DFT results

HSE06 hybrid DFT predicts that the Si–H complex (Si_Hf–H_i) in monoclinic HfO2 (#14) has a binding energy for Fermi level at the host's own trapped hole's level (isolated defects minus complex) of 0.10 eV, a binding energy for Fermi level in the middle of the gap (isolated defects minus complex) of 0.70 eV and a binding energy for neutral pair from neutral constituents (isolated defects minus complex) of 1.58 eV.

r2SCAN meta-GGA gives Si on Zr's site next to Y on Zr's site in monoclinic ZrO2 (P21/c) (remark: some electrons of Si_Zr–Y_Zr(-3) may be the host's own; some electrons of Si_Zr(-2) may be the host's own) a binding energy for (Si_Zr-Y_Zr)³⁻ from Si_Zr²⁻ + Y_Zr⁻ (isolated defects minus complex) of -0.13 eV.

HSE06 hybrid DFT predicts that the C–Ca complex (C_N–Ca_Ga) in hexagonal GaN has a binding energy for (C_N-Ca_Ga)²⁺ from C_N⁺ + Ca_Ga⁺ (isolated defects minus complex) of 2.38 eV, a binding energy for (C_N-Ca_Ga)⁻ from C_N⁰ + Ca_Ga⁻ (isolated defects minus complex) of 0.59 eV and a binding energy for (C_N-Ca_Ga)²⁻ from C_N⁻ + Ca_Ga⁻ (isolated defects minus complex) of -1.33 eV.